First-principles data

crystal	symmetry	theory	remark	energy relative to the composition-weighted average of Pt₂In₃ and Pt₂Al₃ in their P3̄m1 forms [meV atom⁻¹]
Pt4Al5In	Cm	HISS	doubtful: it includes the strain energy of another functional's geometry	24.95